Simulation summary

Within r2SCAN, the (3-2-12) surface of Sr6BiAl(BO3)6 (space group R-3) (ending in half a plane of O over O, half a plane of O and O, from the bulk band edges) is found to have a surface electron affinity of 1.17 eV.
Within r2SCAN, orthorhombic SrSn2Te3(110) (space group Pmc2_1) (4.0 Å thick film) is found to have a surface electron affinity of 3.50 eV.
Within r2SCAN+U, cubic perovskite rubidium nickel fluoride(100) (top layer NiF2, then RbF, from the bulk band edges) is found to have a surface electron affinity of 2.78 eV.
Within HSE06, tetragonal AgCu2TaS4(100) (space group P-42m) (top layer a half layer of Cu, then 2 S, from the bulk band edges) is found to have a surface electron affinity of 2.49 eV.
monoclinic CaY2Se2S2(111) (space group P2/m) (top layer S, then CaY2Se2, from the bulk band edges) was studied in HSE06, where its surface electron affinity equals 3.41 eV.
tetragonal ordered AgGa0.5Al0.5S2(101) (space group I-4) (top layer S, then Ga, from the bulk band edges) was studied in r2SCAN, where its surface electron affinity equals 4.27 eV.
Within HSE06, the (100) surface of Rb2CrO4 (space group Pnma) (ending in Rb over O, from the bulk band edges) is found to have a surface electron affinity of 1.98 eV.
rhombohedral Mg2ScCr3S8(01-12) (space group R-3m) (top layer a half layer of Mg, then S, from the bulk band edges) was studied in r2SCAN, where its surface electron affinity equals 4.26 eV.
A (010) slab of monoclinic AlNbO4 (aluminum niobate) (space group C2/c) (15.1 Å thick film) was studied in r2SCAN+rVV10, where its surface electron affinity equals 4.21 eV.
Within HSE06, monoclinic CuNbO3(110) (space group C2/m) (top layer O, then O and Cu, from the bulk band edges) is found to have a surface electron affinity of 4.38 eV.
triclinic CaSi2O5(011) (top layer Si, then O, from the bulk band edges) was studied in r2SCAN, where its surface electron affinity equals 1.07 eV.
trigonal LiRaFeF6(11-20) (space group P312) (8.0 Å thick film) was studied in HSE06, where its surface electron affinity equals 3.80 eV.
monoclinic Zn4MnS5(510) (space group Cm) (top layer Zn4MnS5, then Zn4MnS5, from the bulk band edges) was studied in r2SCAN, where its surface electron affinity equals 3.51 eV.
Within r2SCAN+rVV10, monoclinic ScAs3S6(100) (space group P2_1/m) (top layer As, then 2 S, from the bulk band edges) is found to have a surface electron affinity of 4.41 eV.
monoclinic Cs2RbCo(CN)6(001) (space group P2_1/c) (top layer a half layer of Cs2N2, then C, from the bulk band edges) was studied in HSE06, where its surface electron affinity equals 0.74 eV.
Within r2SCAN+rVV10, a (101) slab of orthorhombic Ba(OH)I (barium hydroxide iodide) (space group Pnma) (top layer I, then H, from the bulk band edges) is found to have a surface electron affinity of 1.46 eV.
Within r2SCAN+U, the (010) surface of MnSiO3 (space group P21/c) (ending in MnO2 over Mn, from the bulk band edges) is found to have a surface electron affinity of 2.67 eV.
tetragonal ordered Hg0.5Cd0.5Se(101) (space group I-42d) (top layer a half layer of Hg, then Se and Hg, from the bulk band edges) was studied in HSE06, where its surface electron affinity equals 5.60 eV.
Within r2SCAN, monoclinic Mg4NiO5(100) (space group C2/m) (17.1 Å thick film) is found to have a surface electron affinity of 4.35 eV.
A 2D sheet of trigonal MnS2 (manganese disulfide) (space group P-3m1) (1 monolayer) was studied in SCAN+rVV10, where its surface electron affinity equals 5.52 eV.
Within r2SCAN+U+rVV10, the (100) surface of Co(OH)2 (space group C2/m) (ending in OH over Co, from the bulk band edges) is found to have a surface electron affinity of 0.93 eV.
Within HSE06, monoclinic ordered Mg0.2Cd0.8Se0.2Te0.8(010) (space group Cm) (9.1 Å thick film) is found to have a surface electron affinity of 3.62 eV.
Within r2SCAN+U, rhombohedral FeGaF6(01-12) (space group R-3) (top layer a half layer of F, then 2 F, FeGa, 2 F and 2 F, from the bulk band edges) is found to have a surface electron affinity of 6.92 eV.
tetragonal Ba3In2O6(101) (space group I4/mmm) (top layer InO, then O, from the bulk band edges) was studied in HSE06, where its surface electron affinity equals 2.79 eV.
alpha-MnMoO4-type chromium vanadate(001) (space group C2/m) (top layer 2 O, then Cr (out of CrO) and 2 O, from the bulk band edges) was studied in r2SCAN+U, where its surface electron affinity equals 4.91 eV.
rhombohedral ordered Sr0.5Ca0.5Se0.5S0.5(10-17) (space group R3m) (top layer a half layer of Ca, then Se, from the bulk band edges) was studied in HSE06, where its surface electron affinity equals 1.85 eV.
Within HSE06, the (210) surface of Bi(TeO3)I (space group P21/c) (ending in Bi over BiTeO2, from the bulk band edges) is found to have a surface electron affinity of 2.58 eV.
Within r2SCAN, half-Heusler yttrium palladium bismuthide(100) (top layer a half layer of Pd, then YBi, from the bulk band edges) is found to have a surface electron affinity of 3.39 eV.
Within PBEsol, a 2D sheet of In2Ga4Te3S3 (remark: doubtful) is found to have an electron affinity of 4.17 eV.
Within r2SCAN, the (11-20) surface of MgPdO3 (space group R3c) (ending in O over 2 O, from the bulk band edges) is found to have a surface electron affinity of 6.24 eV.
Within r2SCAN, a (001) slab of monoclinic BaP2O6 (barium metaphosphate) (space group P2_1/c) (top layer O, then P, from the bulk band edges) is found to have a surface electron affinity of 2.48 eV.
hexagonal BaSn3O4(21-30) (space group P-62c) (top layer Sn (out of Sn2O2), then Sn and BaO, from the bulk band edges) was studied in HSE06, where its surface electron affinity equals 2.05 eV.